DFT results

Crystal, Space group, Functional, Remark, Result
Hg2SiF6, R3m, r²SCAN, -, magnetic moment 0.00 μB/formula unit
C6H18FeHgN4S5Sb2, P-1, r2SCAN+rVV10, -, net magnetic moment 0.00 μB per formula unit
Hf-Mn-Ga compound Hf5Mn4Ga, P4/mmm, HSE06, other calculations of this phase find no net moment, total spin moment 6.90 μB per formula unit
barium strontium silicide (Ba3SrSi4), Pmm2, r²SCAN, -, magnetic moment 0.00 μB/formula unit
chromium aluminum selenide (CrAlSe3), P21/m, TASK, other calculations of this phase find no net moment, magnetic moment 3.0 μB/formula unit
Ni-Pt-Cu compound Ni3Pt2Cu2, C2/m, r²SCAN, -, total magnetic moment per formula unit 2.58 μB
Mn-Co compound MnCo2, Fmmm, GGA-PBEsol, doubtful; another spin order may be lower, net moment m per formula unit 5.04 μB
VRb2Cl4Br2, I4/mmm, r2SCAN+D3(BJ)-ATM, -, total magnetic moment 1.00 μB/formula unit
SnMg2P2Te, I-4m2, r2SCAN+rVV10, -, total spin moment per formula unit 0.00 μB
CuP2TeO8, P21/m, r2SCAN+U, -, magnetic moment per formula unit 0.00 μB
Mn-Pd-In compound MnPd6In, P4/mmm, MS-B86bl, -, magnetic moment 4.48 μB/formula unit
Mg-Mn-Pt compound MgMnPt2, Pmmm, rSCAN, -, total spin moment per formula unit 0.00 μB